DFT results

Within DFT (r2SCAN), Pa$_2$CmO$_6$ [P$\bar{3}$m1] is found to have a formation energy with spin-orbit coupling of -3.877 eV/atom and a states at Fermi level with spin-orbit coupling of 0.48 per eV per atom.